Simulation summary

1. LiBaCl3 (Pm-3m): r2SCAN+rVV10 total magnetic moment per formula unit 0.00 μB
2. Cr2MnGe (P4/nmm): r2SCAN total spin moment 0.00 μB/formula unit
3. Dy2BiO2 (I4/mmm): EV93 (remark: another spin order may be lower) magnetic moment per formula unit 9.78 μB
4. Hg2Ag7Cl11 (C2/m): r2SCAN net moment per formula unit 0.00 μB
5. In3Tl3Cd7RbSb13 (R3m): r2SCAN+rVV10 magnetic moment per formula unit 0.00 μB
6. TcW4Ti2 (Cmmm): r2SCAN magnetic moment 0.00 μB/formula unit
7. GaAlGeO5 (C2/c): HSE06 total spin moment 0.00 μB per formula unit
8. CdMgBaP2 (P3m1): HSE06 net magnetic moment 0.00 μB/formula unit
9. La2Rh4Zn3 (Cmce): r2SCAN total spin moment 0.00 μB/formula unit
10. B2O3 (P1): r2SCAN0 total magnetic moment 0.00 μB/formula unit
11. Tc2Zr3Mg (Fd-3m): r2SCAN total magnetic moment per formula unit 0.00 μB
12. Cu3CaSi2Ge2O12 (C2/m): HSE06 (remark: another spin order may be lower) magnetic moment 3.0 μB per formula unit